{"compound": "amorphous Si65B17Al10Li8 oxide", "method": "r2SCAN+rVV10", "remark": "a learned potential made the glass", "mass per unit volume [g/cm³]": 2.241, "elastic modulus [GPa]": 62.401, "mean number of nearest neighbours around a cation": 3.817, "mean bond length [Å]": 1.636, "formation energy [eV per atom]": -2.890}
{"compound": "tetragonal NbMo₂O₃", "space_group": "P4/mmm, tetragonal", "method": "DFT-PBEsol", "crystal density [g/cm³]": 7.92, "energy above the convex hull of competing phases [meV/atom]": 219, "total DOS at the Fermi energy [per eV per atom]": 0.82}
{"compound": "rhombohedral MgMnO₂", "space_group": "R3̄m, rhombohedral", "method": "r2SCAN+U", "crystal density [g/cm³]": 4.55, "energy above the convex hull of competing phases [meV/atom]": 18}
{"compound": "non-crystalline Co₆₀Fe₂₁Nb₁₂Ta₇", "method": "DFT-r2SCAN", "remark": "a learned potential made the glass", "volumetric mass density [g/cm³]": 9.47}
{"compound": "orthorhombic Ca₃Ir₂Ga₂", "space_group": "Pbcm, orthorhombic", "method": "DFT-r2SCAN", "crystal density [g/cm³]": 6.93, "energy above the convex hull of competing phases [meV/atom]": -13, "cohesive energy [eV per atom]": 4.39, "total DOS at the Fermi energy [per eV per atom]": 0.38}
{"compound": "amorphous Ge35Te50Se15", "method": "r2SCAN+rVV10", "remark": "a learned potential made the glass", "volumetric mass density [g/cm³]": 5.20}
{"compound": "glassy 71HfO₂·23.2La₂O₃·5.8Ta₂O₅", "method": "r2SCAN+rVV10", "remark": "a learned potential made the glass", "volumetric mass density [g/cm³]": 8.10}
{"compound": "Sr3Pt4Ge4", "space_group": "Immm", "method": "DFT-r2SCAN", "crystal density [g/cm³]": 9.21}
{"compound": "NaCaNbSiO6", "space_group": "R3", "method": "DFT-r2SCAN", "crystal density [g/cm³]": 4.48, "energy above the convex hull of competing phases [meV/atom]": 92, "cohesive energy [eV per atom]": 6.05}
{"compound": "tetragonal ScAg₂Ga", "space_group": "P4/mmm, tetragonal", "method": "DFT-r2SCAN", "crystal density [g/cm³]": 7.416, "average nearest-neighbor distance [Å]": 2.902, "unit-cell parameter a [Å]": 3.521, "lattice constant c [Å]": 5.966, "average nearest-neighbor distance at the 14-coordinate Ag site [Å]": 3.091}
{"compound": "cubic ordered In₀.₇₅Ga₀.₂₅P", "space_group": "P4̄3m, cubic", "method": "DFT-r2SCAN", "crystal density [g/cm³]": 4.60, "energy above the convex hull of competing phases [meV/atom]": 19, "cohesive energy [eV per atom]": 3.35}
{"compound": "cubic BeZn₃S₄", "space_group": "P4̄3m, cubic", "system": "under uniaxial strain of +1.6% in the [001] direction", "method": "DFT-r2SCAN", "crystal density [g/cm³]": 3.788, "average nearest-neighbor distance [Å]": 2.217, "distance from sulfur to the closest atom in its first coordination shell [Å]": 2.150, "maximum first-shell bond length around sulfur [Å]": 2.329, "mean ε_trans [%]": -0.555}